Simulation summary

When amorphous Si24Se50Te26 is calculated with r2SCAN+rVV10 (remark: a learned potential made the glass; this method failed its lab check; its conductivities tend to be low), the Allen-Feldman thermal conductivity at 300 K is 0.126 W/(m K) and the thermal diffusivity at 300 K is 0.110 mm²/s.
When GdCrSO6 (P-31c) is calculated with r2SCAN+U, the field gradient Vzz (Gd) is -14.7 ×10²¹ V/m², the field gradient's asymmetry (Gd) is 0.00, the quadrupole coupling size (Gd) is 451 MHz, the highest NQR line (Gd) is 225 MHz, the field gradient Vzz (Cr) is 2.43 ×10²¹ V/m² and the field gradient's asymmetry (Cr) is 0.00.
We ran r²SCAN on TaW2MoAs4 (Pmm2) (on the lattice of TaW2MoP4) and found that its electron-phonon coupling constant λ is 0.276 and its electrons' mean free path at 300 K is 8.348 nm.
We ran r²SCAN on Y8AuGe5 (I-4) and found that its resistivity times mean free path along worst axis is 82.7 ×10⁻¹⁶ Ω m².
We ran r²SCAN on Ba2Zn3 (Cmce) and found that its interband ε2 (0.5 eV) is 70, its interband ε2 (0.75 eV) is 53, its interband ε2 (1 eV) is 44, its interband ε2 (1.25 eV) is 25, its interband ε2 (1.5 eV) is 18 and its interband ε2 (2 eV) is 15.
We ran r2SCAN+U+rVV10 on InCrF6 (C2/m) and found that its gap slope with pressure is 22.1 meV/GPa, its computed gap slope with log volume is -0.90 eV, its computed least direct gap slope with log volume is -0.92 eV, its log moment slope with log volume is 0.02 and its hydrostatic bulk modulus is 40.8 GPa.
When Hf5Mn4Cu (P4/mmm) (+2.4% uniaxial strain along [110]) is calculated with GGA-PBEsol (remark: doubtful), the density of states within about 0.2 eV of the Fermi level is 1.049 states/eV per atom, the largest spin moment on one atom is 0.919 μB and the energy relative to the unstrained cell is 3.741 meV/atom.
When Y2Pt3Al4Si (P-4m2) is calculated with r²SCAN, the interband ε2 (0.5 eV) is 53, the interband ε2 (0.75 eV) is 43, the interband ε2 (1 eV) is 39, the interband ε2 (1.25 eV) is 25, the interband ε2 (1.5 eV) is 16 and the interband ε2 (2 eV) is 16.
When Ba2SrH3O3Br3 (R3) is calculated with r²SCAN, the mean electron effective mass is 0.39 electron masses.
We ran r²SCAN on NbVCo2Sn2 (Pm) and found that its nearest neighbours (Co–Sn) is 2.47 Å, its nearest neighbours (V–Co) is 2.48 Å and its nearest neighbours (Nb–Co) is 2.54 Å.
When MnTa2S6 (C2/m) (at 300 K) is calculated with r2SCAN+rVV10, the median free path (heat carriers) is 100 nm, the median speed (heat carriers) is 2.8 km/s and the median lifetime (heat carriers) is 33 ps.
When C5H4N2O2 (P2_1/m) (at 4 GPa) is calculated with DD-r2SCANH, the computed smallest direct gap is 5.667 eV.
When Cs2CuCdCl6 (I4/mmm) is calculated with HSE, the computed band gap is 2.37 eV.
When YScTeO6 (P-31c) is calculated with r²SCAN, the shear modulus is 73.9 GPa, the Young's modulus is 190 GPa, the Poisson ratio is 0.29, the density is 5.11 g/cm³, the hydrostatic bulk modulus is 144 GPa and the universal anisotropy index is 0.46.
When K2Co(CO3)2·4H2O (P2_1/c) (at 300 K) is calculated with r2SCAN+U+rVV10, the lattice thermal conductivity within one 100 nm grain (a) is 0.92 W/(m K), the lattice thermal conductivity within one 100 nm grain (b) is 1.1 W/(m K) and the lattice thermal conductivity within one 100 nm grain (c) is 1.1 W/(m K).
We ran Boltzmann equation in the hybrid HSE06, with K's mass set to 133 on Cs3KHf2O6 (P21/m) (temperature: 300, mass of: K, mass: 133.0) and found that its share of the lattice thermal conductivity that is tunnelling between modes at 300 K by the Boltzmann equation in HSE06, with one element's mass changed is 34.00 %, its share of the heat-carrying phonons' scattering that is by four-phonon collisions at 300 K by the Boltzmann equation in HSE06, with one element's mass changed is 25.0 %, its free path beyond which half of the heat is carried at 300 K by the Boltzmann equation in HSE06, with one element's mass changed is 1.5 nm, its lattice thermal conductivity along a at 300 K by the Boltzmann equation in HSE06, with one element's mass changed is 0.48 W/(m K), its lattice thermal conductivity along b at 300 K by the Boltzmann equation in HSE06, with one element's mass changed is 1.51 W/(m K) and its lattice thermal conductivity along c at 300 K by the Boltzmann equation in HSE06, with one element's mass changed is 0.43 W/(m K).
We ran r²SCAN on ThCo9Si2 (I4_1/amd) and found that its field gradient Vzz (Th) is 1.12 ×10²¹ V/m², its field gradient's asymmetry (Th) is 0.00, its quadrupole coupling size (Th) is 84.1 MHz, its highest NQR line (Th) is 25.2 MHz, its field gradient Vzz (Si) is 2.11 ×10²¹ V/m² and its field gradient's asymmetry (Si) is 0.61.
When CrGeNbO6 (P4_2nm) is calculated with r2SCAN+U and HSE06, the electronic permittivity is 4.95, the ionic permittivity is 16.3, the refractive index is 2.22, the birefringence is 0.152, the reflectance below the gap is 0.144 and the electronic polarisability is 12.6 Å³ per formula unit.
When amorphous In16As7Se55Te22 is calculated with r2SCAN+rVV10 (remark: a learned potential made the glass), the density is 5.20 g/cm³.
When WCo3 (Pmmn) is calculated with r2SCAN with spin–orbit coupling, the magnetic anisotropy constant is 1.62 MJ/m³ and the magnetic anisotropy energy is 0.16 meV per magnetic atom.
We ran r2SCAN shifted to the HSE06 gap on SrAgP (I4_1md) and found that its computed onset above band gap is 0.41 eV, its onset of direct absorption at 10 per μm is 1.96 eV, its direct absorption at 589 nm is 15 per μm and its efficiency of an ideal solar cell 0.5 μm thick by direct absorption is 13.4 %.
We ran r²SCAN on Ag2ZnSiS4 (Pc) (+0.5% uniaxial strain along [001]) and found that its volume is 20.8 Å³ per atom.
We ran r2SCAN+rVV10 on MgHg2Cd2Se5 (I-4m2) and found that its gap slope with pressure is 34.0 meV/GPa, its computed gap slope with log volume is -1.80 eV, its computed least direct gap slope with log volume is -1.80 eV and its hydrostatic bulk modulus is 53.0 GPa.
When AlPaTiO6 (P-31c) is calculated with r2SCAN shifted to the HSE06 gap, the onset of direct absorption at 1 per μm is 4.63 eV, the computed onset above band gap is 0.14 eV, the onset of direct absorption at 10 per μm is 4.97 eV, the direct absorption at 589 nm is 0.00 per μm and the efficiency of an ideal solar cell 0.5 μm thick by direct absorption is 0.0 %.
We ran PET-OMat-S (machine-learned potential) on NaLiZnSiSe4 (Pc) and found that its lowest optical phonon at the zone centre (negative if imaginary) is 36.47 cm⁻¹.
When WRuPd (Cmcm) is calculated with r²SCAN, the states at the Fermi level per eV per atom of its element (W 5d) is 0.81, the states at the Fermi level per eV per atom of its element (Ru 4d) is 0.81 and the states at the Fermi level per eV per atom of its element (Pd 4d) is 0.33.
When InGaGe2Te (I-4m2) is calculated with r2SCAN+rVV10, the volume is 27.8 Å³ per atom.
We ran r2SCAN+rVV10 on Ba3La2PuTe6 (C2/m) and found that its net magnetic moment is 0.50 μB per atom.
We ran r2SCAN+rVV10 on In2Te3 (indium(III) telluride) (Imm2) and found that its density is 5.65 g/cm³ and its cohesive energy is 2.97 eV/atom. Measurements on In2Te3 (F-43m) find a cohesive energy of 2.72 eV per atom (heats of formation). Measurements on In2Te3 (β, F-43m) find a density of 5.73 g/cm³ (300 K).
We ran r²SCAN on La6AuIn2 (P-62m) and found that its electrons per atom (filled shells, In 5s) is 1.2, its band centre from the Fermi level (filled shells, In 5s) is -5.16 eV, its electrons per atom (filled shells, In 5p) is 2.1 and its band centre from the Fermi level (filled shells, In 5p) is -1.21 eV.
When Y3Sb5O12(411) (I-43m) is calculated with r²SCAN (remark: perhaps lowered by a distortion), the surface energy is 0.93 J/m².
We ran HSE on LuRu2GeC (Cmcm) and found that its volume is 15.1 Å³ per atom.